r2SCAN+U with spin–orbit coupling run on tetragonal CoAsO4 (I41md, no. 109), hole-type charge carriers finished: Seebeck coefficient at 300 K (doping 1e+18 per cm³) = 719 μV/K, Seebeck coefficient at 300 K (doping 1e+19 per cm³) = 521 μV/K, Seebeck coefficient at 300 K (doping 1e+20 per cm³) = 326 μV/K, Seebeck coefficient at 300 K (doping 1e+21 per cm³) = 157 μV/K
HSE06 with spin–orbit coupling run on spinel MgY2S4, hole-type charge carriers finished: Seebeck coefficient at 300 K (doping 1e+18 per cm³) = 581 μV/K, Seebeck coefficient at 300 K (doping 1e+19 per cm³) = 384 μV/K, Seebeck coefficient at 300 K (doping 1e+20 per cm³) = 200 μV/K, Seebeck coefficient at 300 K (doping 1e+21 per cm³) = 80 μV/K